AcCoO3 (Imma), double counting: following, kelvin: 600 / PBEsol+DMFT at 600 K, paramagnetic / gap of the paramagnet by DMFT 0.0 eV / paramagnet's largest lasting local moment along one axis by DMFT 2.3 μB / largest instantaneous local moment along one axis by DMFT 2.59 μB
TiHCl$_2$ (C2/m), double counting: following, kelvin: 600 / PBEsol+DMFT at 600 K, paramagnetic / gap of the paramagnet by DMFT 0.0 eV / paramagnet's largest lasting local moment along one axis by DMFT 1.0 μB / largest instantaneous local moment along one axis by DMFT 1.49 μB
MnSiO3 (R-3), double counting: following, kelvin: 600 / PBEsol+DMFT at 600 K, paramagnetic / gap of the paramagnet by DMFT 5.5 eV / paramagnet's largest lasting local moment along one axis by DMFT 4.8 μB / largest instantaneous local moment along one axis by DMFT 4.86 μB
CaCoSi2O6 (C2/c), double counting: following, kelvin: 600 / PBEsol+DMFT at 600 K, paramagnetic / gap of the paramagnet by DMFT 4.6 eV / paramagnet's largest lasting local moment along one axis by DMFT 2.9 μB / largest instantaneous local moment along one axis by DMFT 2.90 μB
Zn$_2$Fe$_3$O$_8$ (R$\bar{3}$m), double counting: following, kelvin: 600 / PBEsol+DMFT at 600 K, paramagnetic / gap of the paramagnet by DMFT 0.6 eV / paramagnet's largest lasting local moment along one axis by DMFT 3.9 μB / largest instantaneous local moment along one axis by DMFT 3.99 μB
Ni3(BO3)2 (Pnnm), double counting: following, kelvin: 600 / PBEsol+DMFT at 600 K, paramagnetic / gap of the paramagnet by DMFT 5.3 eV / paramagnet's largest lasting local moment along one axis by DMFT 1.9 μB / largest instantaneous local moment along one axis by DMFT 1.92 μB
NaMnS$_2$ (C2/m), kelvin: 600 / PBEsol+DMFT at 600 K, paramagnetic / gap of the paramagnet by DMFT 0.7 eV / paramagnet's largest lasting local moment along one axis by DMFT 4.1 μB / largest instantaneous local moment along one axis by DMFT 4.16 μB
perovskite RbMnF3 (Pm-3m), double counting: following, kelvin: 600 / PBEsol+DMFT at 600 K, paramagnetic / gap of the paramagnet by DMFT 6.3 eV / paramagnet's largest lasting local moment along one axis by DMFT 4.9 μB / largest instantaneous local moment along one axis by DMFT 4.92 μB